DFT results

a-SiYOxNy (Si:Y = 63:37, O:N = 68:32) by r2SCAN+rVV10 (remark: a learned potential made the glass) → vibrational entropy at 300 K 1.86 k_B per atom, zero-point energy (ZPE) 91.1 meV per atom
amorphous Co73Zr20Cr7 by DFT (r2SCAN) (remark: a learned potential made the glass) → vibrational entropy at 300 K 3.88 k_B per atom, zero-point energy (ZPE) 33.0 meV per atom
amorphous Si12W21Zr67 alloy by DFT (r2SCAN) (remark: a learned potential made the glass) → vibrational entropy at 300 K 4.40 k_B per atom, zero-point energy (ZPE) 28.7 meV per atom
a-As15Ge25Te60 by r2SCAN+rVV10 (remark: a learned potential made the glass) → vibrational entropy at 300 K 5.56 k_B per atom, zero-point energy (ZPE) 21.2 meV per atom
a-SiZrOxNy (Si:Zr = 86:14, O:N = 34:66) by r2SCAN+rVV10 (remark: a learned potential made the glass) → vibrational entropy at 300 K 1.42 k_B per atom, zero-point energy (ZPE) 104 meV per atom
a-Ge14Sb36Te50 by r2SCAN+rVV10 (remark: a learned potential made the glass) → vibrational entropy at 300 K 5.88 k_B per atom, zero-point energy (ZPE) 18.2 meV per atom
a-Hf0.56Ta0.27Al0.17O2.05 by r2SCAN+rVV10 (remark: a learned potential made the glass) → vibrational entropy at 300 K 2.30 k_B per atom, zero-point energy (ZPE) 72.6 meV per atom
a-HfSiAlOxNy (Hf:Si:Al = 40:34:26, O:N = 50:50) by r2SCAN+rVV10 (remark: a learned potential made the glass) → vibrational entropy at 300 K 1.88 k_B per atom, zero-point energy (ZPE) 87.8 meV per atom
amorphous 22In<sub>2</sub>O<sub>3</sub>–43.9ZnO–34.1GeO<sub>2</sub> (mol%) by r2SCAN+rVV10 (remark: a learned potential made the glass) → vibrational entropy at 300 K 2.59 k_B per atom, zero-point energy (ZPE) 65.6 meV per atom
a-Ge36Sb16Se17Te31 by r2SCAN+rVV10 (remark: a learned potential made the glass) → vibrational entropy at 300 K 5.38 k_B per atom, zero-point energy (ZPE) 21.9 meV per atom
amorphous Hf57Ta29Zr14 oxide by r2SCAN+rVV10 (remark: a learned potential made the glass) → vibrational entropy at 300 K 2.43 k_B per atom, zero-point energy (ZPE) 69.2 meV per atom
a-Hf0.54Ta0.46O2.23 by r2SCAN+rVV10 (remark: a learned potential made the glass) → vibrational entropy at 300 K 2.42 k_B per atom, zero-point energy (ZPE) 70.1 meV per atom
a-Ge13S31Se56 by r2SCAN+rVV10 (remark: a learned potential made the glass) → vibrational entropy at 300 K 4.67 k_B per atom, zero-point energy (ZPE) 32.1 meV per atom
a-Ga14Ge29Se40Te17 by r2SCAN+rVV10 (remark: a learned potential made the glass) → vibrational entropy at 300 K 4.93 k_B per atom, zero-point energy (ZPE) 25.4 meV per atom
a-Hf0.31Si0.25Al0.22Y0.22O1.78 by r2SCAN+rVV10 (remark: a learned potential made the glass) → vibrational entropy at 300 K 2.10 k_B per atom, zero-point energy (ZPE) 80.5 meV per atom
a-Ti0.38Zr0.3Nb0.19Si0.13O2.095 by r2SCAN+rVV10 (remark: a learned potential made the glass) → vibrational entropy at 300 K 2.10 k_B per atom, zero-point energy (ZPE) 76.5 meV per atom